Calculated properties

γ-TiH (P42/mmc)
functional: r2SCAN
remark: without LO-TO splitting
highest Γ-point phonon frequency: 1447 cm^-1

VTaGe4 (C2/m), at 5 GPa
functional: PBEsol
remark: without LO-TO splitting
highest Γ-point phonon frequency: 267 cm^-1

MnPd2PtO6 (Cmmm), +0.75% biaxial strain in the (001) plane
functional: r2SCAN
remark: without LO-TO splitting
highest Γ-point phonon frequency: 710 cm^-1

calcite-type YbBO3
functional: r2SCAN
remark: without LO-TO splitting
highest Γ-point phonon frequency: 1230 cm^-1